Computed values

beta-ytterbium disilicate
functional: r2SCAN
volume of the conventional unit cell: 278.3 Å³
number of atoms in the cell: 22

cubic Ra4TiAs4 in P-43n
functional: r2SCAN+rVV10
volume of the conventional unit cell: 2612 Å³
number of formula units Z: 8
volume per atom: 36.28 Å³

monoclinic WTi2O6 in C2
functional: PBEsol
volume of the conventional unit cell (18 atoms): 373.9 Å³

rock-salt SrO in Fm-3m
functional: r2SCAN+rVV10
volume of the conventional unit cell (8 atoms): 135.8 Å³

tetragonal Mg3Cd3S4Se2 in P4mm
functional: BEEF-vdW
volume of the conventional unit cell: 248.8 Å³
number of formula units Z: 1

cubic InB3P4 in P-43m
functional: GFN1-xTB (tight binding)
volume of the conventional unit cell (Z = 1): 124.6 Å³

W4Se7Te in P3m1
functional: PBE+D3(BJ)
volume of the conventional unit cell (12 atoms): 244.3 Å³

tetragonal Ba2HfNbO6 in P4/mmm
functional: r2SCAN+rVV10
volume of the conventional unit cell: 141.0 Å³
number of formula units Z: 1

tetragonal NaLiN in I4/mmm
functional: r2SCAN+rVV10
volume of the conventional unit cell (12 atoms): 200.0 Å³

monoclinic Bi2Pd in C2/m
functional: r2SCAN
volume of the conventional unit cell (Z = 2): 150.9 Å³

KAlS2 in P-4m2
functional: WC
volume of the conventional unit cell: 103.3 Å³
number of formula units Z: 1
volume per atom: 25.84 Å³

HgSnSe in P3m1
functional: r2SCAN
volume of the conventional unit cell: 87.39 Å³
number of atoms in the cell: 3
volume per atom: 29.13 Å³

rhombohedral CaLa2Au in R-3m
functional: PET-OMat-S (machine-learned potential)
volume of the conventional unit cell (hexagonal axes, 12 atoms): 443.6 Å³

LaCu3Ni4O12 in Im-3
functional: r2SCAN+U
volume of the conventional unit cell: 381.6 Å³
number of formula units Z: 2
volume per atom: 9.540 Å³

BaAu3Si in I4mm
functional: TM
volume of the conventional unit cell (10 atoms): 219.4 Å³

tetragonal SrLaInO4 in I4mm
functional: PBEsol
volume of the conventional unit cell (Z = 2): 214.1 Å³

CaTa2O6 in Pbcn
functional: HSE06
volume of the conventional unit cell: 457.6 Å³
number of formula units Z: 4

tetragonal TiTaCo6 in P4/mmm
functional: LDA
volume of the conventional unit cell: 87.64 Å³
number of formula units Z: 1

FeCuNi5 in Imm2
functional: SevenNet-0 (machine-learned potential)
volume of the conventional unit cell: 152.7 Å³
number of atoms in the cell: 14
volume per atom: 10.91 Å³

Ba3(AsO4)2 in R-3m
functional: r2SCAN
volume of the conventional unit cell (hexagonal axes, Z = 3): 616.6 Å³
volume per atom: 15.81 Å³

monoclinic In2GeSiO7 in Cm
functional: MACE-MPA-0 (machine-learned potential)
volume of the conventional unit cell (Z = 2): 284.9 Å³

tetragonal ZrCo2RuB in P4/mmm
functional: r2SCAN
volume of the conventional unit cell: 61.85 Å³
number of atoms in the cell: 5

monoclinic Sb4OSe4Te in Cm
functional: SevenNet-0+D3(BJ) (machine-learned potential)
volume of the conventional unit cell (Z = 2): 534.8 Å³
volume per atom: 26.74 Å³

chalcopyrite lithium indium telluride in I-42d
functional: r2SCAN+rVV10
volume of the conventional unit cell: 522.6 Å³
number of atoms in the cell: 16

rhombohedral Ni2PdIn4 in R-3m
functional: SevenNet-0 (machine-learned potential)
volume of the conventional unit cell (hexagonal axes): 409.1 Å³
number of formula units Z: 3
volume per atom: 19.48 Å³

CsAsF4 in P-421m
functional: r2SCAN
volume of the conventional unit cell: 257.5 Å³
number of atoms in the cell: 12
volume per atom: 21.46 Å³

wurtzite aluminum nitride
functional: r2SCAN
volume of the conventional unit cell: 41.52 Å³
number of atoms in the cell: 4

triclinic In5SnSb3Te in P1
functional: r2SCAN+rVV10
volume of the conventional unit cell (Z = 1): 351.5 Å³

rhombohedral ordered In1.5Ga0.5S1.5Se1.5 in R3
functional: PBEsol+D3(BJ)
volume of the conventional unit cell (hexagonal axes, 30 atoms): 658.4 Å³

Hf6HgBiPb in P-6
functional: r2SCAN
volume of the conventional unit cell: 202.7 Å³
number of atoms in the cell: 9

triclinic sodium disulfide in P-1
functional: r2SCAN
volume of the conventional unit cell (4 atoms): 97.21 Å³

orthorhombic Sc6Cu4AlIn in Cmmm
functional: PET-OMat-S (machine-learned potential)
volume of the conventional unit cell: 443.9 Å³
number of formula units Z: 2